Calculations on FrMnP in P4/nmm with r2SCAN+rVV10 shifted to the HSE06 gap yield a refractive index at long wavelengths of 2.96, an electronic permittivity of 8.74, a refractive index at 589 nm of 3.54, a birefringence at long wavelengths of 0.250, a birefringence at 589 nm of 0.001 and an onset of direct absorption at 1 per μm of 1.27 eV.
Calculations on CaBi2HfO6 in R3 with r2SCAN shifted to the HSE06 gap yield a refractive index at long wavelengths of 2.21, an electronic permittivity of 4.89, a refractive index at 589 nm of 2.29, a birefringence at long wavelengths of 0.041, a birefringence at 589 nm of 0.051 and a Abbe number of 22.
With r2SCAN shifted to the HSE06 gap, we obtain for Li2ZnSnF6 in R3 a refractive index at long wavelengths of 1.68, an electronic permittivity of 2.84, a refractive index at 589 nm of 1.72, a birefringence at long wavelengths of 0.002, a birefringence at 589 nm of 0.007 and a Abbe number of 28.
Calculations on Li2PbCdBr6 in R3 with r2SCAN shifted to the HSE06 gap + spin-orbit coupling yield a refractive index at long wavelengths of 2.06, an electronic permittivity of 4.26, a refractive index at 589 nm of 2.16, a birefringence at long wavelengths of 0.035, a birefringence at 589 nm of 0.041 and a Abbe number of 15.
With r2SCAN shifted to the HSE06 gap, we obtain for TlBeF3 in Pnma a refractive index at long wavelengths of 1.66, an electronic permittivity of 2.74, a refractive index at 589 nm of 1.68, a birefringence at long wavelengths of 0.052, a birefringence at 589 nm of 0.061 and a Abbe number of 35.
With r2SCAN+rVV10 shifted to the HSE06 gap, we obtain for Cs5H3I2 in C2/m a refractive index at long wavelengths of 1.69, an electronic permittivity of 2.86, a refractive index at 589 nm of 1.73, a birefringence at long wavelengths of 0.008, a birefringence at 589 nm of 0.009 and a Abbe number of 22.
Calculations on V2Se3 in C2/m with r2SCAN+rVV10 shifted to the HSE06 gap yield a refractive index at long wavelengths of 4.85, an electronic permittivity of 23.5, a refractive index at 589 nm of 3.47, a birefringence at long wavelengths of 2.053, a birefringence at 589 nm of 0.356 and an onset of direct absorption at 1 per μm of 0.38 eV.
Calculations on CrHfSnO6 in P-31c with r2SCAN+U shifted to the HSE06 gap yield a refractive index at long wavelengths of 2.33, an electronic permittivity of 5.44, a refractive index at 589 nm of 2.89, a birefringence at long wavelengths of 0.010, a birefringence at 589 nm of 0.290 and an onset of direct absorption at 1 per μm of 2.17 eV.
With r2SCAN+rVV10 shifted to the HSE06 gap, we obtain for La2Te5O13 in P-1 a refractive index at long wavelengths of 2.04, an electronic permittivity of 4.17, a refractive index at 589 nm of 2.10, a birefringence at long wavelengths of 0.075, a birefringence at 589 nm of 0.087 and a Abbe number of 25.
With r2SCAN shifted to the HSE06 gap, we obtain for BaCa2RhO5 in Immm a refractive index at long wavelengths of 2.90, an electronic permittivity of 8.40, a birefringence at long wavelengths of 1.782, a birefringence at 589 nm of 0.877 and an onset of direct absorption at 1 per μm of 1.60 eV.
With r2SCAN shifted to the HSE06 gap, we obtain for Cs4P2Se6·4H2O in Pnnm a refractive index at long wavelengths of 1.99, an electronic permittivity of 3.97, a refractive index at 589 nm of 2.08, a birefringence at long wavelengths of 0.105, a birefringence at 589 nm of 0.125 and an onset of direct absorption at 1 per μm of 3.29 eV.
Calculations on AgCoF6 in P-1 with r2SCAN+U+rVV10 shifted to the HSE06 gap yield a refractive index at long wavelengths of 2.01, an electronic permittivity of 4.02, a refractive index at 589 nm of 2.34, a birefringence at long wavelengths of 0.462, a birefringence at 589 nm of 0.735 and an onset of direct absorption at 1 per μm of 2.23 eV.
Calculations on RaMnO2 in P3121 with r2SCAN+U shifted to the HSE06 gap yield a refractive index at long wavelengths of 2.02, an electronic permittivity of 4.08, a refractive index at 589 nm of 2.10, a birefringence at long wavelengths of 0.028, a birefringence at 589 nm of 0.037 and an onset of direct absorption at 1 per μm of 2.79 eV.
Calculations on La3NiGaS7 in P63 with r2SCAN shifted to the HSE06 gap yield a refractive index at long wavelengths of 2.45, an electronic permittivity of 6.01, a refractive index at 589 nm of 2.58, a birefringence at long wavelengths of 0.013, a birefringence at 589 nm of 0.036 and a Abbe number of 14.
Calculations on C12H8N2O6S in Pmn21 with r2SCAN+rVV10 shifted to the HSE06 gap yield a refractive index at long wavelengths of 1.83, an electronic permittivity of 3.35, a refractive index at 589 nm of 1.89, a birefringence at long wavelengths of 0.086, a birefringence at 589 nm of 0.085 and a Abbe number of 17.
Calculations on NiGaAlO4 in Imma with r2SCAN+U shifted to the HSE06 gap yield a refractive index at long wavelengths of 1.87, an electronic permittivity of 3.48, a refractive index at 589 nm of 1.89, a birefringence at long wavelengths of 0.004, a birefringence at 589 nm of 0.005 and a Abbe number of 44.